{"formula": "Cu3AuGe", "sg": "Cmcm, No. 63", "xc": "DFT-r2SCAN", "average QTAIM atomic volume of Cu [Å³]": 11.7, "average QTAIM atomic volume of Au [Å³]": 18.9, "average QTAIM atomic volume of Ge [Å³]": 14.8}
{"formula": "Sr2PdScO6", "sg": "P21/c, No. 14", "xc": "DFT-r2SCAN", "average QTAIM atomic volume of Sr [Å³]": 15.9, "average QTAIM atomic volume of Pd [Å³]": 10.0, "average QTAIM atomic volume of Sc [Å³]": 8.0, "average QTAIM atomic volume of O [Å³]": 12.8}
{"formula": "TiRh4Al3", "sg": "P4/mmm, No. 123", "xc": "DFT-r2SCAN", "average QTAIM atomic volume of Ti [Å³]": 8.8, "average QTAIM atomic volume of Rh [Å³]": 20.9, "average QTAIM atomic volume of Al [Å³]": 5.5}
{"formula": "MgZr5", "sg": "Cmmm, No. 65", "xc": "DFT-r2SCAN", "average QTAIM atomic volume of Mg [Å³]": 6.9, "average QTAIM atomic volume of Zr [Å³]": 26.0}